compound & symmetry & functional & states at the Fermi level [per eV per atom] \\
\hline
Mg$_5$Pd$_4$In$_4$ intermetallic & #87 & r²SCAN & 0.29 \\
Pd7InSb2As2 & I4/mmm & r²SCAN & 0.33 \\
SrCaMg2In4 & R-3m & r²SCAN & 0.33 \\
LaPdPtGa intermetallic & #164 & r²SCAN & 0.46 \\
titanium tantalum telluride Ti$_3$TaTe$_8$ & #166 & r²SCAN+rVV10 & 0.42 \\
Co$_3$Pt$_{13}$ intermetallic & #38 & r²SCAN & 0.97 \\
Y$_8$Ge$_3$AsTe$_4$ & #166 & r²SCAN+rVV10 & 0.17 \\
Ba6AsS4 & Cmcm & r²SCAN+rVV10 & 0.18 \\
MgZn$_{11}$Ga intermetallic & #12 & r²SCAN & 0.24 \\
rubidium manganese uranium sulfide Rb$_2$MnU$_2$S$_6$ & #12 & r²SCAN+rVV10 & 0.20 \\
Pd$_4$Hf$_3$Ge$_2$Si$_2$ & #71 & r²SCAN & 0.19 \\
ScZrCu$_2$ intermetallic & #63 & r²SCAN & 0.61 \\
La$_2$RhPd intermetallic & #12 & r²SCAN & 0.61 \\
AuSb & Cm & r²SCAN & 0.34 \\
lanthanum manganese ruthenium arsenide LaMnRuAs$_2$ & #119 & r²SCAN & 0.45 \\
barium palladium germanide BaPd$_{12}$Ge$_6$ & #166 & r²SCAN & 0.45 \\
Ni12ZnSi3 & P4/mmm & r²SCAN & 0.57 \\
HoMo3B7 & Pnma & r²SCAN & 0.24 \\
Ni12Sn3Si & P4/mmm & r²SCAN & 0.39 \\
SrMg2In3 & Cmcm & r²SCAN & 0.33 \\
LaHfB4 & P6/mmm & r²SCAN & 0.30 \\
potassium tantalum selenide KTaSe$_3$ & #186 & r²SCAN+rVV10 & 0.12 \\
Hf$_2$AuZn$_{16}$ intermetallic & #160 & r²SCAN & 0.21 \\
barium manganese selenide BaMnSe$_3$ & #194 & r²SCAN+rVV10 & 0.078 \\
UAsTe & I4/mmm & r²SCAN & 0.67 \\
NH4AuI3 & P-1 & r²SCAN+rVV10 & 0.073 \\
ordered Sr$_{0.05}$Ca$_{0.95}$ & #123 & r²SCAN & 1.24 \\
Ba2Ga3Al4Ge & P-4m2 & r²SCAN & 0.22 \\
Pd$_6$AuAl$_2$ intermetallic & #12 & r²SCAN & 0.33 \\
CrPd$_3$Pt$_{12}$ intermetallic & #123 & r²SCAN & 1.66 \\
Zr$_4$NbZn$_5$ intermetallic & #123 & r²SCAN & 0.28 \\
ordered CaIn$_{0.8}$Ga$_{0.2}$ & #123 & r²SCAN & 0.43 \\